{"formula": "InAuPr", "sg": "P-62m", "xc": "DFT (r2SCAN)", "resistivity times mean free path along worst axis [×10⁻¹⁶ Ω m²]": 41.9}
{"formula": "LiCoBa2N", "sg": "P4/mmm", "case": "at the lattice parameters of Ba2CoAgN", "xc": "DFT (PBEsol)", "bulk modulus [GPa]": 55}
{"formula": "Sn2MgS2Se", "sg": "I4mm", "xc": "DFT (LDA)", "remark": "doubtful: the gap is so narrow that the bands may be inverted", "electron effective mass [electron masses]": 0.28}
{"formula": "NbVSb4", "sg": "Cm", "case": "Ti substituting for Nb, 1 in 6", "xc": "hybrid DFT (HSE06)", "density of states within about 0.4 eV of the Fermi level [states/eV per atom]": 0.221}
{"formula": "C7H7NO5S", "sg": "P-1", "xc": "r2SCAN+rVV10 shifted to the HSE06 gap", "onset of direct absorption at 1 per μm [eV]": 3.85, "calculated onset above band gap [eV]": 0.08, "onset of direct absorption at 10 per μm [eV]": 3.90, "direct absorption at 589 nm [per μm]": 0.00, "efficiency of an ideal solar cell 0.5 μm thick by direct absorption [%]": 0.2}
{"formula": "CdRu47Co16", "sg": "Cm", "xc": "DFT (r2SCAN)", "volume [Å³ per atom]": 13}
{"formula": "NbCs2SBr5", "sg": "I4mm", "xc": "hybrid DFT (HSE06)", "calculated least direct gap [eV]": 2.37, "calculated band gap with spin-orbit coupling [eV]": 2.20, "calculated least direct gap with spin-orbit coupling [eV]": 2.26}
{"formula": "film of marcasite-type CuSe2 (010) on hexagonal Cr2AlC (0001)", "xc": "r2SCAN+rVV10", "work of separation [J/m²]": 3.35, "shortest distance across [Å]": 2.35, "contact potential [eV]": 0.39}
{"formula": "BaTl2O2", "sg": "R-3m", "xc": "hybrid DFT (HSE06)", "calculated least direct gap [eV]": 2.53, "calculated band gap with spin-orbit coupling [eV]": 2.28}
{"formula": "MgInAlS4", "sg": "I-4", "case": "electrons", "xc": "r2SCAN with spin–orbit coupling", "Seebeck coefficient at 900 K (doping 1e+18 per cm³) [μV/K]": -498, "Seebeck coefficient at 900 K (doping 1e+19 per cm³) [μV/K]": -303, "Seebeck coefficient at 900 K (doping 1e+20 per cm³) [μV/K]": -132}
{"formula": "In6Se7", "sg": "P21/m", "case": "Br dopant on a Se site, 2e site, x = 0.83, y = 0.25, z = 0.97, in the growth limit that most favours the defect", "xc": "r2SCAN+rVV10 with HSE06 band edges", "remark": "further charges may be stable", "formation energy with Fermi level at valence band top (charge +1) [eV]": 0.06, "formation energy with Fermi level at valence band top (charge 0) [eV]": 0.36}
{"formula": "Ag2HgSnTe2Se2", "sg": "C2", "case": "Te vacancy, in the growth that favours it most", "xc": "r2SCAN+rVV10 with HSE06 band edges", "remark": "further charges may be stable", "formation energy with Fermi level at valence band top (charge 0) [eV]": 1.33}
{"formula": "Al3Ir2NiTiHf2", "sg": "Amm2", "xc": "DFT (r2SCAN)", "states at the Fermi level [per eV per atom]": 0.20}
{"formula": "InZnNiSc", "sg": "F-43m", "xc": "DFT (r2SCAN)", "wavelength (dip in reflectance) [nm]": 490, "reflectance (dip in reflectance) [%]": 41}
{"formula": "C11H14ClNO3S", "sg": "P-1", "xc": "r2SCAN+rVV10", "distance to the next valence band [eV]": 0.00}
{"formula": "NbCa2Rb3O6", "sg": "C2/m", "xc": "an estimate of Ce³⁺'s light (r2SCAN+U ΔSCF and a learned potential's force constants, scaled to measurement)", "estimated energy of Ce³⁺'s 5d-4f emission [eV]": 1.70}
{"formula": "SnHfS2Te2", "sg": "P-3m1", "case": "neutral S-site vacancy, 24-atom supercell, elemental reference states", "xc": "rVV10", "formation energy [eV]": 1.5}
{"formula": "single-layer ZrS3/HfN (100) interface", "xc": "r2SCAN+rVV10", "remark": "the sheet didn't stay whole", "unrelaxed work of separation [J/m²]": 4.63, "spacing [Å]": 2.52, "work function of the contact [eV]": 2.31, "change of vacuum level on adding the sheet [eV]": 2.49}
{"formula": "monoclinic NdPO4", "xc": "DFT (r2SCAN)", "elastic constant (C44) [GPa]": 57.4, "elastic constant (C55) [GPa]": 52.5, "elastic constant (C66) [GPa]": 54.7, "elastic constant (C15) [GPa]": -0.4, "elastic constant (C25) [GPa]": -19.2, "elastic constant (C35) [GPa]": -15.8}
{"formula": "Mg8Sr3Ba", "sg": "R3m", "xc": "DFT (r2SCAN)", "mean Bader charge (Ba) [e]": 0.90, "mean Bader charge (Sr) [e]": 1.18, "mean Bader charge (Mg) [e]": -0.56}
{"formula": "film of orthorhombic SiS2 (010) on hexagonal InN (10-10)", "xc": "r2SCAN+rVV10 with HSE06 band edges", "valence offset (film less substrate) [eV]": -1.75, "conduction offset (film less substrate) [eV]": 1.44}
{"formula": "GaInMgO4", "sg": "R3m", "xc": "AFQMC on cohesion (with the RPA's size correction)", "cohesive energy by AFQMC [eV per atom]": 4.87, "share of the cohesive energy that comes from correlation [%]": 37}
{"formula": "CuIrRhZr", "sg": "Pmmm", "xc": "DFT (r2SCAN)", "resistivity times mean free path along worst axis [×10⁻¹⁶ Ω m²]": 19.0}
{"formula": "InRu2Sc2", "sg": "Immm", "xc": "DFT (r2SCAN)", "absorption of a small sphere in water (400 to 700 nm) [μm²/μm³]": 14, "absorption of a small sphere in water (700 to 1350 nm) [μm²/μm³]": 4.3}